According to r²SCAN shifted to the HSE06 gap, tetragonal InS [I4/mmm, tetragonal] has an ordinary refractive index at 589 nm of 3.79 and an index of refraction for c-polarized light (589 nm) of 4.20.
At the r²SCAN shifted to the HSE06 gap level, monoclinic NdKP4O12 [C2/c, monoclinic] shows a refractive index n_b at 589 nm of 1.60, a 589 nm refractive index along an indicatrix axis inclined at 9° to a of 1.61 and a refractive index at 589 nm for light polarized nearly perpendicular to the ab plane of 1.63. As measured, NdKP4O12 (monoclinic, P21) has a refractive index of 1.6.
At the r²SCAN+U+rVV10 shifted to the HSE06 gap level, rhombohedral MnSrLi2Br6 [R3, rhombohedral] shows an ordinary refractive index at 589 nm of 1.88 and an index of refraction for c-polarized light (589 nm) of 1.87.
According to r²SCAN+rVV10 shifted to the HSE06 gap, C7H4S3 [C2/c] has a refractive index n_b at 589 nm of 2.40, a refractive index at 589 nm for light polarized nearly perpendicular to the ab plane of 2.41 and a 589 nm refractive index along an indicatrix axis inclined at 9° to a of 2.66.
According to r²SCAN shifted to the HSE06 gap, rhombohedral ScY3Na4S8 [R-3m, rhombohedral] has an ordinary refractive index at 589 nm of 2.39 and an index of refraction for c-polarized light (589 nm) of 2.24.
According to r²SCAN+U shifted to the HSE06 gap, triclinic Mn3NiLi3O8 [P-1, triclinic] has a refractive index at 589 nm at 35° to the c axis of 2.13, an index of refraction at 589 nm along a principal axis tilted 56° from b of 2.37 and a 589 nm refractive index along an indicatrix axis inclined at 23° to a of 2.42.
According to r²SCAN+rVV10 shifted to the HSE06 gap, monoclinic Y2TmRb3Se6 [C2/m, monoclinic] has a refractive index along c* at a wavelength of 589 nm of 2.30, a refractive index n_b at 589 nm of 2.43 and a refractive index n_a at 589 nm of 2.43.
At the r²SCAN+rVV10 shifted to the HSE06 gap level, hexagonal Nb4H3S8 [P-6m2, hexagonal] shows an ordinary refractive index at 589 nm of 3.45 and an index of refraction for c-polarized light (589 nm) of 2.88.
According to r²SCAN+rVV10 shifted to the HSE06 gap, triclinic C36H26Cl2N2O8 [P-1, triclinic] has a 589 nm refractive index along an indicatrix axis inclined at 39° to a of 1.60, an index of refraction at 589 nm along a principal axis tilted 50° from b of 1.97 and a refractive index at 589 nm at 34° to the c axis of 2.52.
According to r²SCAN+rVV10 shifted to the HSE06 gap, trigonal Mn2SrSb2 [P-3m1, trigonal] has an ordinary refractive index at 589 nm of 3.78 and an index of refraction for c-polarized light (589 nm) of 3.99.
At the r²SCAN+rVV10 shifted to the HSE06 gap level, monoclinic ordered Cs0.5Rb0.5Cl3 [P2/m, monoclinic] shows a refractive index at 589 nm at 35° to the c axis of 1.61, an index of refraction at 589 nm along a principal axis tilted 21° from b of 1.62 and a 589 nm refractive index along an indicatrix axis inclined at 43° to a of 2.71.
At the r²SCAN+rVV10 shifted to the HSE06 gap level, triclinic C10H9Cl2NO3 [P-1, triclinic] shows an index of refraction at 589 nm along a principal axis tilted 49° from b of 1.60, a 589 nm refractive index along an indicatrix axis inclined at 35° to a of 1.87 and a refractive index at 589 nm at 23° to the c axis of 1.89.
According to r²SCAN shifted to the HSE06 gap, GaMo4S8 [R3m] has an ordinary refractive index at 589 nm of 3.61 and an index of refraction for c-polarized light (589 nm) of 3.63.
According to r²SCAN+rVV10 shifted to the HSE06 gap, rhombohedral InTl4K3Br8 [R-3m, rhombohedral] has an ordinary refractive index at 589 nm of 2.11 and an index of refraction for c-polarized light (589 nm) of 2.12.
According to r²SCAN shifted to the HSE06 gap, Li2U3O7(PO4)2 [I41/amd] has an ordinary refractive index at 589 nm of 1.75 and an index of refraction for c-polarized light (589 nm) of 1.87.
According to r²SCAN+rVV10 shifted to the HSE06 gap, monoclinic C16H12O3 [P2_1, monoclinic] has a refractive index at 589 nm at 28° to the c axis of 1.92, a refractive index n_b at 589 nm of 2.02 and a 589 nm refractive index along an indicatrix axis inclined at 22° to a of 2.16.